We ran r²SCAN+rVV10 on TlCaScCl6 (P-31c) and found that its hole mass (in the ab plane) is 0.91 m_e and its hole mass (along c) is 0.81 m_e.
When the (100) facet of AlGa4N3P2 (C2, #5) (11.5 Å film) is calculated with vdW-DF3-opt2 (remark: doubtful: it includes the strain energy of another functional's geometry), the surface energy is 2.05 J/m².
When Ag5CoAl4 (P4/mmm) (on the lattice of Ir5CoAl4) is calculated with DFT (r2SCAN) (remark: doubtful: the cell isn't fully relaxed), the density of states within about 0.2 eV of the Fermi level is 0.404 states/eV per atom, the spin polarisation near the Fermi level is -53.22 % and the largest spin moment on one atom is 1.659 μB.
When NiAu4S3 (P2) is calculated with r²SCAN+rVV10, the density is 10.01 g/cm³, the energy above competing phases is 162 meV/atom and the cohesive energy is 3.71 eV/atom.
We ran HSE06 + SOC on electrons in Ag4Bi3InS8 (R-3m) and found that its Seebeck coefficient at 300 K (doping 1e+18 per cm³) is -40 μV/K, its Seebeck coefficient at 300 K (doping 1e+19 per cm³) is -116 μV/K and its Seebeck coefficient at 300 K (doping 1e+20 per cm³) is -31 μV/K.
We ran r²SCAN + SOC on Sn3SeS3 (P21/m) (remark: The undoped crystal's own electrons and holes change the coefficient by 10 μV/K or more up to 10¹⁹ per cm³ at 300 K, up to 10²⁰ at 600 K and up to 10²⁰ at 900 K, and the second set's often at heavier doping and lower temperature too. Those values, of which some even have their sign reversed, hang on the overlap, and on giving electrons and holes the same relaxation time. r2SCAN can close a real gap. HSE06 gives these bands a gap of 0.20 eV) and found that its undoped conductivity over relaxation time (third, 300 K) is 0.53 ×10¹⁸ per Ω m s, its undoped conductivity over relaxation time (third, 600 K) is 1.6 ×10¹⁸ per Ω m s and its undoped conductivity over relaxation time (third, 900 K) is 3.1 ×10¹⁸ per Ω m s.
We ran DFT (r2SCAN) on pyrite-type SnN2 (at 300 K) and found that its median free path (heat carriers) is 250 nm, its median speed (heat carriers) is 4.4 km/s and its median lifetime (heat carriers) is 57 ps.
We ran PET-OMAD-S (machine-learned potential) on ordered GaP0.8Sb0.2 (Imm2, #44) (remark: without LO-TO splitting) and found that its highest zone-center phonon is 370 cm⁻¹.
We ran r²SCAN+rVV10 on SmKTe2 (R-3m, #166) and found that its mean phonon frequency (K) is 114 cm-1, its mean phonon frequency (Sm) is 95 cm-1 and its mean phonon frequency (Te) is 94 cm-1.
We ran DFT (r2SCAN) on AlCaAsO (P63mc, #186) (at 600 K) and found that its lattice thermal conductivity (a) is 5.0 W/(m K), its lattice thermal conductivity (b) is 5.0 W/(m K) and its lattice thermal conductivity (c) is 3.1 W/(m K).
When α-lithium zinc orthophosphate is calculated with DFT-PBEsol, the calculated least direct gap is 4.34 eV.
We ran DFT (r2SCAN) on Sn4FeCu7Se4S8 (P1, #1) and found that its magnetic moment is 0.00 μB per atom.
We ran DFT (r2SCAN) on PtLi4 (I4/m, #87) and found that its width of hyperbolic range is 0.00 eV and its mean interband ε2 from 800 to 2500 nm is 31.
When Mn2CuGaN (P4/mmm) is calculated with DFT (r2SCAN) (remark: not the ground state), the formation energy is -0.22 eV per atom.
We ran AMSET without the carriers' screening of phonons (r²SCAN's bands fitted to HSE06's, with spin-orbit coupling) on Cd4GeSe6 (Cc, #9) and found that its share of polar phonons in the pure crystal's scattering of holes at 600 K is 96 %, its ratio of the best axis's peak power factor with holes at 600 K by AMSET to the worst axis's at that doping is 3.2, its peak power factor with holes at 600 K by AMSET along the best axis is 5.6 μW/(cm K²), its conductivity with 10¹⁹ holes per cm³ at 600 K by AMSET is 7 S/cm and its mobility with 10¹⁹ holes per cm³ at 600 K by AMSET is 4 cm²/(V s).
When Ga4BaO7 (Pmn21, #31) is calculated with DFT (r2SCAN), the formation energy is -2.28 eV per atom.
When the (0001) facet of Al3Ca2Ge (R-3m, #166) is calculated with DFT (r2SCAN), the surface energy is 0.81 J/m².
When Ni3Al2 (P63/mmc) is calculated with DFT (r2SCAN), the width of hyperbolic range is 0.00 eV and the mean interband ε2 from 800 to 2500 nm is 57.
When TiIrPt2 (P4/mmm) is calculated with DFT (r2SCAN), the bulk modulus is 282 GPa.
When Au5Sc4Sr (P4/mmm, #123) is calculated with DFT (r2SCAN), the plasma frequency is 4.39 eV, the rms Fermi velocity is 4.95 ×10⁵ m/s, the resistivity times mean free path is 13.6 ×10⁻¹⁶ Ω m², the lowest plasma frequency is 2.51 eV, the highest plasma frequency is 5.07 eV and the resistivity times mean free path along best axis is 10.5 ×10⁻¹⁶ Ω m².
We ran DFT (r2SCAN) on Ir2NiFe (I-4m2, #119) and found that its mean interband ε2 from 800 to 2500 nm is 64.
We ran DFT-PBEsol on InCoFeV (F-43m, #216) (remark: not the ground state) and found that its elastic Debye temperature is 317.6 K.
We ran r²SCAN+U+rVV10 on CrMgRbCl6 (P312, #149) and found that its field gradient Vzz (Cl) is 10.5 ×10²¹ V/m², its field gradient's asymmetry (Cl) is 0.71, its quadrupole coupling size (Cl) is 20.8 MHz and its highest NQR line (Cl) is 11.2 MHz.
We ran r²SCAN+rVV10 with HSE06 band edges on O on N's site in C9H5N3 (P21/c) (site 4e at 0.27 0.08 0.11, in equilibrium with the phases into which the crystal would decompose) (remark: further charges may be stable) and found that its formation energy with Fermi level in mid gap is 1.66 eV.
When AlNi2Y2 (C2/c, #15) is calculated with DFT (r2SCAN), the states at the Fermi level is 0.76 per eV per atom.
We ran hybrid DFT (HSE06) on electrons in NaHoS2 (R-3m) and found that its Seebeck coefficient at 600 K (doping 1e+18 per cm³) is -620 μV/K, its Seebeck coefficient at 600 K (doping 1e+19 per cm³) is -422 μV/K, its Seebeck coefficient at 600 K (doping 1e+20 per cm³) is -230 μV/K and its Seebeck coefficient at 600 K (doping 1e+21 per cm³) is -80 μV/K.
When Fe on Mg's site in MgPdPt2O6 (Cmmm) is calculated with DD-RSH-CAM, the transition level above valence band (+1/0) is 1.23 eV and the transition level below conduction band (+1/0) is 1.41 eV.
We ran r²SCAN+rVV10 shifted to the HSE06 gap on InMnCuTe3 (Cm, #8) and found that its calculated onset above band gap is 0.08 eV, its onset of direct absorption at 10 per μm is 2.00 eV, its direct absorption at 589 nm is 12 per μm and its efficiency of an ideal solar cell 0.5 μm thick by direct absorption is 28.9 %.
We ran r²SCAN+rVV10 with HSE06 band edges on a magnesium-for-indium substitution (Mg_In) in ordered CuIn0.5Al0.5Te2 (I-4, #82) (in the growth that favours it most) and found that its formation energy with Fermi level at valence band top (charge 0) is 0.62 eV and its formation energy with Fermi level at valence band top (charge -1) is 0.67 eV.
We ran r²SCAN+rVV10 on CdI2-type magnesium diiodide and found that its energy above hull is 0.0 meV/atom, its cohesive energy is 2.80 eV/atom, its density is 4.49 g/cm³ and its formation energy with spin-orbit coupling is -1.204 eV/atom. When it is measured, the cohesive energy is 2.52 eV per atom (heats of formation), the density is 4.43 g/cm³ (hexagonal) and the formation enthalpy is -86 kcal/mol (298 K).
We ran DFT-PBEsol on the (010) facet of NiCo4 (Immm, #71) (3.5 Å film) and found that its magnetic moment is 1.59 μB per atom.
When antisite nitrogen on the aluminum sublattice (N_Al) in AlGa2N3 (Imm2, #44) is calculated with DD-RSH-CAM, the transition level above valence band (+2/+1) is 1.48 eV, the transition level below conduction band (+2/+1) is 2.85 eV, the transition level above valence band (+1/0) is 2.68 eV, the transition level below conduction band (+1/0) is 1.64 eV, the transition level above valence band (0/-1) is 2.78 eV and the transition level below conduction band (0/-1) is 1.54 eV.